* TaBe2 (space group Fd-3m): DFT-r2SCAN volume of the conventional unit cell 275.8 Å³, number of formula units Z 8
* CaMg3GeN4 (space group #8): DFT-r2SCAN conventional cell volume 229.9 Å³, number of atoms in the cell 18
* KTl2TaSe4 (space group #121): WC unit-cell volume (16 atoms) 483.5 Å³
* Li2FeCl4 (space group #65): DFT-PBEsol unit cell volume (Z = 2) 258.0 Å³
* CsKWO2F4 (space group #8): PET-OMat-S (machine-learned potential) (remark: doubtful: it relaxed to a cell whose proportions differ from the given one's by over 8%) volume of the unit cell (18 atoms) 366.9 Å³
* CsKZn2P2 (space group C2/m): DFT-PBEsol cell volume 306.9 Å³, number of formula units Z 2
* Cs4Li2RuP4 (space group #111): DFT-r2SCAN volume of the unit cell 342.4 Å³, number of atoms in the cell 11
* Sc3InN4 (space group C2/m): PET-OMAD-S+D3(BJ) (machine-learned potential) cell volume V 179.4 Å³, number of atoms in the cell 16